crystal & symmetry & case & functional & remark & result \\
\hline
I2Br & C2 & -1% uniaxial strain along [100] & rev-vdW-DF2 & - & electron band mass 0.71 m0 \\
trigonal RbNaUBr6 & P-31c, trigonal & - & r²SCAN+U & - & electron band mass 36.00 m0 \\
trigonal ZrTa2SiC4 & P3m1, trigonal & Y_Zr, 1/4 substitution & r²SCAN+SOC & - & N(E) within ~0.4 eV of E_F 0.399 states/eV per atom \\
S0.48Ge0.3Se0.22 glass & - & - & DFT (r2SCAN) & a learned potential made the glass & static relative permittivity 6.58 \\
orthorhombic La4In3Sn & Pmm2, orthorhombic & - & DFT (r2SCAN) & - & E_form -0.7 eV atom⁻¹ \\
hexagonal Y3Pd2AuIn3 & P-62m, hexagonal & - & DFT (r2SCAN) & - & electric field gradient (EFG) V_zz at indium nuclei -11.8 ×10²¹ V/m²; asymmetry parameter η of the In EFG tensor 0.47; magnitude of e²qQ/h at the In site 219 MHz; frequency of the uppermost In NQR line 35.9 MHz \\
ZnTiNb2O8 & P2 & - & the Bethe-Salpeter equation (on r²SCAN's bands) & - & BSE binding energy of the lowest singlet exciton 0.564 eV; singlet–triplet exchange splitting of the lowest exciton 18.5 meV; lowest bright exciton oscillator strength for optimally polarised light 1.1 per nm³; total oscillator strength f_tot of the first bright exciton 0.38 per nm³; splitting between the lowest singlet and the first non-dark singlet 0.000 meV; splitting between the lowest singlet and the lowest bright exciton 146 meV \\
orthorhombic VCoAl & Cmcm, orthorhombic & - & DFT (r2SCAN) & - & C_abs/V of a small sphere in water (400–700 nm) 13 μm²/μm³; C_abs/V of a small sphere in water (700–1350 nm) 3.8 μm²/μm³ \\
rhombohedral Ga2B2N3P & R3m, rhombohedral & - & DFT (PBEsol) & doubtful & electron band mass 0.40 m0 \\
tetragonal AgIn5Te8 & P-42m, tetragonal & - & r²SCAN+rVV10 and r²SCAN & - & wavenumber of the most intense Raman band 98 cm^-1; area percentage of the strongest Raman peak 26; absolute Raman scattering efficiency of the strongest line 13000 ×10⁻⁹ per cm per sr; total Raman scattering efficiency 52000 ×10⁻⁹ per cm per sr; mean optical dielectric constant 9.36 \\
monoclinic Li2Pb3US6 & C2/m, monoclinic & - & hybrid DFT (HSE06) & - & calculated E_g^dir 2.34 eV \\
monoclinic Ga3PAsSb & Cm, monoclinic & - & DFT (PBEsol) & - & Hill-averaged shear modulus G_H 38.85 GPa; Young's modulus E in the Hill approximation 97.17 GPa; ν_H 0.251; Vickers hardness (empirical model) 5.867 GPa; aggregate compressional wave velocity V_P 4.781 km s⁻¹; polycrystalline shear wave velocity 2.759 km s⁻¹ \\